Simulation summary

Formula & Symmetry & Case & Functional & Remark & Result \\
\hline
α-As2Te3 & C2/m & Sn on As's site, site 4i at 0.29 0 0.86 & hybrid DFT (HSE06) & - & transition level above valence band (+1/0) 0.45 eV; transition level below conduction band (+1/0) 0.29 eV; transition level above valence band (0/-1) 0.48 eV; transition level below conduction band (0/-1) 0.26 eV \\
HfTe & #109 & - & DFT (r2SCAN) & - & resistivity times mean free path along worst axis 660 ×10⁻¹⁶ Ω m² \\
BaNdMn$_2$O$_5$ & #123 & - & r2SCAN+U & - & colour CIELAB (L*) 39; colour CIELAB (a*) -2; colour CIELAB (b*) -9; colour CIELAB (C*) 9 \\
SrCaN$_2$H & #2 & - & PET-OMat-S (machine-learned potential) & - & volume 16.5 Å³ per atom \\
beta-TeO2 & Pbca & O vacancy, site 8c at 0.21 0.08 0.67 & r2SCAN+rVV10 with HSE06 band edges & further charges may be stable & transition level above valence band (+2/0) 1.53 eV; transition level below conduction band (+2/0) 1.76 eV \\
chalcopyrite AgGaTe$_2$ & - & point defect Ag$_{i}$, at the allowed chemical potentials that minimize its formation energy & r2SCAN+rVV10 with HSE06 band edges & - & formation energy with Fermi level at valence band top (charge +1) 0.34 eV; formation energy with Fermi level at valence band top (charge 0) 1.57 eV; formation energy with Fermi level at valence band top (charge -1) 3.17 eV \\
VSe2H & - & sheet, two layers, parallel, Se over V & DFT (LDA) & - & binding energy of the two layers 0.211 J/m² \\
KBaMnO4 & Pnma & - & r2SCAN+U & - & volume 16.6 Å³ per atom \\